DFT results

Formula; Symmetry; Case; Method; Result
W5Ag; Cmmm, no. 65; (001) in-plane biaxial strain of +2%; BLYP; "mean density of states in a window of roughly ±0.2 eV centred on EF 0.992 states/eV per atom; elastic strain energy 13.58 meV atom⁻¹; average in-plane stress (σxx + σyy)/2 (tensile > 0) 6.121 GPa"
Cu2CrSe4; I-42m; sheet, 3 layers; r²SCAN+rVV10; cleavage energy Ecl 0.40 J m-2
LaPtInGa2; P4/nmm; -; r2SCAN; calculated bandgap 0.00 eV
BaPb2Te2Se; Immm, no. 71; cell parameters taken from SrPb2Te2Se; GLLB-SC; average electron effective mass 0.22 m_0